Calculations on Al1 Ni2 Si1 (space group Fm-3m) with PBE yield a unit cell volume (16 atoms) of 184.5 Å³ and a volume per atom of 11.53 Å³.
With r2SCAN+rVV10, we obtain for C28H32CdO9 (space group C2) a conventional cell volume (140 atoms) of 1261 Å³ and a volume per atom of 9.010 Å³.
With PET-OMat-S (machine-learned potential), we obtain for Fe4 Ga5 Ir1 (space group P4/mmm) a unit cell volume of 125.6 Å³ and a number of formula units Z of 1.
With r2SCAN, we obtain for Cu1 Ni3 Pd4 (space group P4mm) a cell volume V of 103.8 Å³ and a number of atoms in the cell of 8.
With r2SCAN+rVV10, we obtain for I2 Nb40 Rb2 Sb11 Te4 (space group Imm2) a conventional cell volume of 2548 Å³ and a number of atoms in the cell of 118.
Calculations on AlB2-type zirconium boride (space group P6/mmm) with r2SCAN yield a cell volume of 30.84 Å³ and a number of atoms in the cell of 3.
Calculations on disilver telluride (Ag2Te) (space group Im-3m) with PBE yield a volume of the unit cell of 3309 Å³ and a number of formula units Z of 12.
Calculations on Au1 Ca1 Cu4 (space group F-43m) with r2SCAN yield a volume of the conventional unit cell of 355.4 Å³ and a number of formula units Z of 4.
Calculations on F6 Fr2 In1 Na1 (space group Fm-3m) with HSE06 yield a cell volume V (40 atoms) of 751.8 Å³.
With PET-OMAD-S (machine-learned potential), we obtain for ordered Ta0.5Nb0.5C (space group P-6m2) a unit-cell volume of 89.56 Å³, a number of atoms in the cell of 8 and a volume per atom of 11.20 Å³.
With r2SCAN, we obtain for Cd1 K1 Li1 S2 (space group C2/m) a unit cell volume (Z = 4) of 496.6 Å³.
With r2SCAN+rVV10, we obtain for Cu1 Ga4 (space group P4/mmm) a cell volume (5 atoms) of 84.90 Å³.
Calculations on HfZrC2 (space group R-3m) with PET-MAD-S 1.6 (machine-learned potential) yield a cell volume V (hexagonal axes, 12 atoms) of 154.0 Å³.
With vdW-DF-cx, we obtain for TaNbS2Cl2 (space group P3m1) a volume of the conventional unit cell of 113.9 Å³ and a number of atoms in the cell of 6.
With rVV10, we obtain for HfNbS2Te2 (space group P3m1) a unit cell volume of 153.8 Å³ and a number of atoms in the cell of 6.
With r2SCAN+D3(BJ), we obtain for Br5 Cl1 I2 Pt2 (space group Cm) a unit cell volume (20 atoms) of 554.8 Å³ and a volume per atom of 27.74 Å³.
Calculations on Al1 Pt2 (space group Cmc21) with r2SCAN yield a unit cell volume (12 atoms) of 182.1 Å³.
Calculations on Ac1 Bi2 Li3 (space group P-3m1) with r2SCAN+rVV10 yield a volume of the unit cell (Z = 1) of 154.0 Å³ and a volume per atom of 25.66 Å³.
Calculations on Mg2 Ti5 (space group C2/m) with PBEsol yield a unit cell volume of 246.0 Å³ and a number of atoms in the cell of 14.
Calculations on As2 Cs4 K1 Rb1 (space group P-62m) with r2SCAN yield a volume of the conventional unit cell (24 atoms) of 1093 Å³ and a volume per atom of 45.54 Å³.
With PET-MAD-S 1.6 (machine-learned potential), we obtain for wurtzite MgSe (space group P63mc) a volume of the unit cell (4 atoms) of 105.6 Å³ and a volume per atom of 26.39 Å³.
Calculations on CuPt-ordered GaAlAs2 (space group R3m) with r2SCAN yield a unit cell volume (hexagonal axes) of 274.0 Å³, a number of formula units Z of 3 and a volume per atom of 22.83 Å³.
With PBEsol, we obtain for Al6 As1 P3 Sb2 (space group P3m1) a volume of the unit cell (12 atoms) of 283.3 Å³ and a volume per atom of 23.61 Å³.
With r2SCAN, we obtain for Ca1 N1 P1 Rh1 (space group P4/nmm) a unit cell volume (8 atoms) of 119.3 Å³.